r2SCAN+D3(BJ) run on lutetium oxyiodide in #129 finished: cell volume = 136.0 Å³, number of formula units Z = 2, volume per atom = 22.66 Å³
r2SCAN+rVV10 run on Rb₂SiS₃ in #12 finished: conventional cell volume (Z = 4) = 696.7 Å³
r2SCAN+rVV10 run on KI in P63/mmc finished: unit-cell volume (4 atoms) = 173.6 Å³, volume per atom = 43.40 Å³
r2SCAN run on Cs₇(TeO₃)₂I₃ in #147 finished: conventional cell volume = 621.4 Å³, number of atoms in the cell = 18
EAM (force field) run on FePtNi₂ in #25 finished: unit cell volume = 93.51 Å³, number of formula units Z = 2
LDA+U run on SnZnPF in #123 finished: volume of the unit cell (4 atoms) = 70.48 Å³, volume per atom = 17.62 Å³
LDA run on MgY3O in Pm-3m finished: unit-cell volume (Z = 1) = 104.9 Å³, volume per atom = 20.98 Å³
r2SCAN run on Ni6Zn2C in P4/mmm finished: cell volume = 95.58 Å³, number of atoms in the cell = 9
PBE+D3(BJ) run on SbVSe₄ in #187 finished: unit cell volume (6 atoms) = 133.7 Å³, volume per atom = 22.29 Å³
HSE12+SOC run on TiHfCAs in #186 finished: unit-cell volume = 115.1 Å³, number of formula units Z = 2, volume per atom = 14.39 Å³
r2SCAN+rVV10 run on Mo₂SBr₂ in #63 finished: cell volume (Z = 12) = 1380 Å³
MACE-MPA-0+D3(BJ) (machine-learned potential) run on SrCaMgS₃ in #15 finished: conventional cell volume = 531.7 Å³, number of formula units Z = 4
r2SCAN run on NbVNi₂ in #123 finished: volume of the unit cell (4 atoms) = 51.64 Å³
r2SCAN+D3(BJ) run on C₆H₆INO in #4 finished: volume of the unit cell (30 atoms) = 341.6 Å³
r2SCAN+U run on TiO2 in I4/mmm finished: cell volume (24 atoms) = 421.7 Å³, volume per atom = 17.57 Å³
HSEsol run on antimony telluroiodide in #12 finished: cell volume = 418.6 Å³, number of formula units Z = 4
PBE run on LiMg₂Ag in #225 finished: conventional cell volume (16 atoms) = 298.0 Å³
r2SCAN run on Y₂ScCuAl₃Ge₂ in #38 finished: volume of the conventional unit cell (Z = 2) = 338.4 Å³
r2SCAN run on Mn₃Nb₈O₁₆ in #53 finished: cell volume = 652.9 Å³, number of formula units Z = 2
RPBE run on beta-ruthenium tetraphosphide in #2 finished: volume of the conventional unit cell = 240.5 Å³, number of formula units Z = 3
PBEsol run on BaSrCuO₂Se in #139 finished: cell volume V = 443.4 Å³, number of atoms in the cell = 24
r2SCAN run on CeThN₂Te in #129 finished: unit cell volume (Z = 2) = 213.4 Å³
PBEsol run on RbAcS2 in P63/mmc finished: conventional cell volume = 255.0 Å³, number of formula units Z = 2
PBEsol run on zirconium monotelluride in #216 finished: volume of the conventional unit cell = 263.8 Å³, number of formula units Z = 4, volume per atom = 32.98 Å³
r2SCAN run on Mg₂Rh₅SnSi₂ in #127 finished: unit cell volume (20 atoms) = 305.4 Å³
r2SCAN run on ScFeP in #62 finished: volume of the conventional unit cell = 173.4 Å³, number of formula units Z = 4
r2SCAN+rVV10 run on boron antimonide in #156 finished: cell volume V (4 atoms) = 72.87 Å³
HISS+SOC run on LaAg₃Si₂ in #65 finished: cell volume V = 233.6 Å³, number of formula units Z = 2
r2SCAN run on NaPd₂In₄ in #123 finished: unit cell volume = 143.8 Å³, number of atoms in the cell = 7
PBE run on wolframite-type scandium tantalate in #13 finished: volume of the conventional unit cell = 143.0 Å³, number of formula units Z = 2
PBEsol run on MgAu₃Zn₄ in #12 finished: volume of the unit cell (16 atoms) = 247.5 Å³, volume per atom = 15.47 Å³
SevenNet-l3i5+D3(BJ) (machine-learned potential) run on KC₂N₅H₄O₆ in #1 (remark: doubtful: it relaxed to a cell whose proportions differ from the given one's by over 8%) finished: volume of the unit cell (Z = 1) = 215.2 Å³